Compound & Space group & Method & Remark & Result \\
\hline
Ga$_3$AsSb$_2$ & Imm2 & r²SCAN+SOC & - & unit cell volume 320.4 Å³; number of atoms in the cell 12; volume per atom 26.70 Å³ \\
Fe$_4$RhPt & P2/m & SevenNet-l3i5 (machine-learned potential) & - & unit cell volume 77.40 Å³; number of atoms in the cell 6; volume per atom 12.90 Å³ \\
V$_5$Sn & Cmmm & r2SCAN & - & unit cell volume (12 atoms) 173.4 Å³ \\
Ru$_4$NiAl$_3$Ge$_2$ & C2/m & PET-OMat-S (machine-learned potential) & - & unit cell volume (Z = 2) 267.5 Å³ \\
SnGeGaSb$_3$Te$_8$ & Pm & r2SCAN & - & unit cell volume 435.7 Å³; number of atoms in the cell 14 \\
SiSe$_2$ & Ibam & PBE+D3 & - & unit cell volume (12 atoms) 341.7 Å³ \\
La4Cr4SeS & C2/m & PBEsol & not the ground state; doubtful & unit cell volume (20 atoms) 448.6 Å³ \\
MgSnBr$_6$ & R-3 & PBEsol & - & unit cell volume (hexagonal axes, Z = 3) 673.1 Å³ \\
cubic CaTiO$_3$ & Pm-3m & PBE & - & unit cell volume 58.72 Å³; number of formula units Z 1 \\
Ti$_2$SnS$_3$Se$_3$ & P3m1 & r²SCAN+rVV10 & - & unit cell volume (Z = 1) 198.5 Å³ \\
Cs$_2$GaF$_5$ & P4/mmm & r2SCAN & - & unit cell volume (Z = 1) 172.4 Å³ \\
Si$_3$C & Pmn2$_1$ & GFN1-xTB (tight binding) & - & unit cell volume 128.5 Å³; number of atoms in the cell 8; volume per atom 16.06 Å³ \\